Computed values

IrTe3Y4 in No. 65 (Imma configuration) was studied in OFR2 (remark: doubtful: it includes the strain energy of another functional's geometry), where its energy relative to the Cmmm ordering equals -0.029 meV/atom.